Simulation summary

- rhombohedral Bi3InS6 in R3m, No. 160: r2SCAN+rVV10 electron density of states mass 0.43 m_e, effective density of conduction states at 300 K 7e+18 per cm³, distance to the next conduction band 0.19 eV, hole mass 1.0 m_e, hole density of states mass 1.1 m_e, effective density of valence states at 300 K 2.7e+19 per cm³
- monoclinic Ag2PbO2 in C2/c, No. 15: r2SCAN electron density of states mass 0.56 m_e, effective density of conduction states at 300 K 1e+19 per cm³, distance to the next conduction band 0.58 eV, hole mass 1.1 m_e, hole density of states mass 3.0 m_e, effective density of valence states at 300 K 1.3e+20 per cm³